First-principles data

When orthorhombic Ag2O (#63) is calculated with r2SCAN meta-GGA, the r2SCAN gap without the coupling is 0.27 eV. In the lab, Ag2O (Pn-3m) shows a band gap of 1.46 eV (p-type). We ran SG4 on monoclinic GaInBa2O5 (#8) (under biaxial strain of +1% in the (001) plane, other dimensions fixed) and found that its calculated smallest direct gap is 2.051 eV. When Nd(ClO4)3 (P63/m) is calculated with r2SCAN meta-GGA, the vibrational free energy (50 K) is 93 meV/atom, the vibrational free energy (100 K) is 91 meV/atom, the vibrational free energy (200 K) is 80 meV/atom, the vibrational free energy (298 K) is 62 meV/atom, the vibrational free energy (600 K) is -21 meV/atom and the vibrational free energy (1000 K) is -183 meV/atom. When Cs2Ag2TiSe4 (C222) is calculated with DD-r²SCANH+SOC, the calculated band gap is 2.71 eV.